| crystal | symmetry | case | theory | remark | result |
|---|---|---|---|---|---|
| tetragonal Ba3 Br1 In1 Se4 | No. 140 | Ba monovacancy (V_Ba), Wyckoff site 8h, x = 0.15, y = 0.65, z = 0 | HSE06 | further charges may be stable | (+2/0) charge transition level above the VBM 0.71 eV; (+2/0) charge transition level below the CBM 2.44 eV; (0/-2) charge transition level above the VBM 0.95 eV; (0/-2) charge transition level below the CBM 2.20 eV |
| monoclinic Mg2C3 (magnesium carbide) | No. 12 | substitutional P impurity at the C site (P_C), Wyckoff position 4i (0.2, 0, 0.24) | r2SCAN with HSE06 band edges | further charges may be stable | (+1/-1) charge transition level above the VBM 1.29 eV; (+1/-1) charge transition level below the CBM 1.01 eV |
| BeSiAsP | I212121 | Al on Si's site | r2SCAN with HSE06 band edges | - | (0/-1) charge transition level above the VBM 0.07 eV; (0/-1) charge transition level below the CBM 1.46 eV |
| rhombohedral Ba4 Nb2 O12 Te1 | No. 160 | Nb monovacancy (V_Nb), 3a position with (x, y, z) = (0, 0, 0.29) | DD-RSH-CAM | further charges may be stable | (+1/0) charge transition level above the VBM 1.54 eV; (+1/0) charge transition level below the CBM 4.12 eV; (0/-2) charge transition level above the VBM 2.32 eV; (0/-2) charge transition level below the CBM 3.34 eV; (-2/-5) charge transition level above the VBM 2.60 eV; (-2/-5) charge transition level below the CBM 3.06 eV |
| orthorhombic Y2W3O12 | Pbcn | interstitial O | HSE06 | - | (+2/+1) charge transition level above the VBM 0.02 eV; (+2/+1) charge transition level below the CBM 6.13 eV; (+1/0) charge transition level above the VBM 0.99 eV; (+1/0) charge transition level below the CBM 5.16 eV; (0/-1) charge transition level above the VBM 3.64 eV; (0/-1) charge transition level below the CBM 2.51 eV |
| monoclinic Cd1 Cu2 Ge1 S2 Te2 | No. 5 | substitutional F impurity at the Te site (F_Te) | r2SCAN with HSE06 band edges | further charges may be stable | (+1/-1) charge transition level above the VBM 0.72 eV; (+1/-1) charge transition level below the CBM 0.33 eV |
| trigonal Te | No. 152 | lattice vacancy (V_Te) | HSE06 | - | (+2/+1) charge transition level above the VBM 0.02 eV; (+1/0) charge transition level above the VBM 0.11 eV; (0/-1) charge transition level above the VBM 0.18 eV |
| TiO2-II | Pbcn | Ti vacancy | r2SCAN with HSE06 band edges | - | (+2/+1) charge transition level above the VBM 0.54 eV; (+2/+1) charge transition level below the CBM 3.66 eV; (+1/-4) charge transition level above the VBM 1.44 eV; (+1/-4) charge transition level below the CBM 2.76 eV |